formula, symmetry, theory, bare Drude plasma energy [eV], lowest principal unscreened plasma frequency [eV], lowest volume plasmon energy E_p [eV], solar-weighted absorptance of an optically thick sample [%], visible light transmittance of a 10 nm film [%], hyperbolic bandwidth [eV]
HfNi2P2, P-3m1, DFT-r2SCAN, 4.17, 3.99, 20.64, 46, 33, 0.00